DFT results

## rhombohedral Ba3YInS6 (No. 167), at 300 K
r2SCAN+rVV10 results
frequency at 50% cumulative lattice thermal conductivity for 100 nm grains: 49 cm⁻¹
frequency at 90% cumulative lattice thermal conductivity for 100 nm grains: 171 cm⁻¹

## Ca2ScGaTe5 (Cmc21), (100) surface, ending in Ca2ScGaTe5 over Ca2ScGaTe5
r2SCAN+rVV10 results
perpendicular relaxation of the outermost calcium atoms away from the slab's central plane: -0.38 Å
perpendicular relaxation of the outermost scandium atoms away from the slab's central plane: -0.52 Å
perpendicular relaxation of the outermost gallium atoms away from the slab's central plane: -0.37 Å

## monoclinic K3AlS3 (No. 12)
r2SCAN+rVV10 results
average volume of potassium atoms by Bader partitioning: 22.3 Å^3
average volume of aluminum atoms by Bader partitioning: 5.2 Å^3
average volume of sulfur atoms by Bader partitioning: 40.2 Å^3

## NiIrS4 (P21/c)
DFT-r2SCAN results
B/G ratio: 1.43
compressional wave velocity: 5.89 km/s
shear sound velocity: 3.54 km/s
average speed of sound: 3.92 km/s
Debye temp.: 468 K
κL,min: 1.2 W/m-K

## cubic Ge(111)/rhombohedral RbLuO2(0001) junction
r2SCAN+rVV10 results
W_sep: 0.517 J/m2
minimum distance across the interface d_min: 3.67 Å
interfacial dipole shift: 3.92 eV

## orthorhombic Gd2W3O12 (No. 60)
DFT-r2SCAN results
stiffness matrix element C44: 23.9 GPa
stiffness matrix element C55: 9.5 GPa
stiffness matrix element C66: 12.0 GPa

## triclinic Ta7VC8 (No. 2), neutral Vac_C (site 3 of 4), 32-atom cell
DFT-r2SCAN results
electronic density of states near the Fermi level (within about 0.4 eV): 0.348 states/eV per atom

## maricite-type AgMgVO4
DFT-r2SCAN results
mass density: 4.90 g cm⁻³
energy relative to the most stable decomposition products: 11 meV/atom
atomization energy per atom: 5.17 eV atom⁻¹